{"compound": "K4MgS3 (132) surface", "space_group": "C2/m", "method": "r2SCAN", "surface energy [J/m²]": 0.28}
{"compound": "Ta5NbC4", "space_group": "C2/m", "system": "(100) surface", "method": "r2SCAN", "surface energy [J/m²]": 2.54}
{"compound": "Sc2Zn16Ge (12-32) surface", "space_group": "R3m", "method": "r2SCAN", "surface energy [J/m²]": 1.12}
{"compound": "Hf3Ru4In (100) surface", "space_group": "Im-3m", "method": "r2SCAN", "surface energy [J/m²]": 2.62}
{"compound": "Fe7Ni5 (001) surface", "space_group": "P4/mmm", "method": "r2SCAN", "surface energy [J/m²]": 2.43}
{"compound": "Ir2Rh (001) surface", "space_group": "Immm", "system": "4.0 Å film", "method": "PET-OMAD-S (machine-learned potential)", "surface energy [J/m²]": 3.29}
{"compound": "barium pyrovanadate (110) surface", "space_group": "C2/m", "system": "top layer O, then O and Ba", "method": "r2SCAN", "surface energy [J/m²]": 0.51}
{"compound": "CuCrP2Se6", "space_group": "C2", "system": "(001) surface", "method": "r²SCAN+rVV10", "surface energy [J/m²]": 0.15}